r2SCAN+rVV10 run on MgCdIn2 [I4/mmm] finished: spin polarisation of the current, negative for the minority spin = 0.00 %, root-mean-square Fermi velocity = 14.05 10⁵ m/s, lowest plasma frequency of any direction = 8.43 eV, resistivity times mean free path = 8.4 10⁻¹⁶ Ω m², resistivity times mean free path, along the best axis = 7.8 10⁻¹⁶ Ω m², resistivity times mean free path, along the worst axis = 10.0 10⁻¹⁶ Ω m²
r2SCAN meta-GGA run on cupric selenide [F-43m] finished: spin polarisation of the current, negative for the minority spin = 0.00 %, lowest plasma frequency of any direction = 5.82 eV, highest plasma frequency of any direction = 5.82 eV, resistivity times mean free path = 8.6 10⁻¹⁶ Ω m², resistivity times mean free path, along the best axis = 8.6 10⁻¹⁶ Ω m², resistivity times mean free path, along the worst axis = 8.6 10⁻¹⁶ Ω m²
r2SCAN meta-GGA run on RaRhP [P213] finished: spin polarisation of the current, negative for the minority spin = 0.00 %, lowest plasma frequency of any direction = 2.26 eV, highest plasma frequency of any direction = 2.26 eV, resistivity times mean free path = 40.8 10⁻¹⁶ Ω m², resistivity times mean free path, along the best axis = 40.8 10⁻¹⁶ Ω m², resistivity times mean free path, along the worst axis = 40.8 10⁻¹⁶ Ω m²